First-principles data

Formula	Symmetry	Theory	Extinction ratio of the wire-grid polarizer at 193 nm [dB]	TM transmittance of the wire grid at 193 nm [%]
Cd1 Mg2 Se3	Cc, No. 9	Meep, on r2SCAN with the gap of HSE06	31.0	26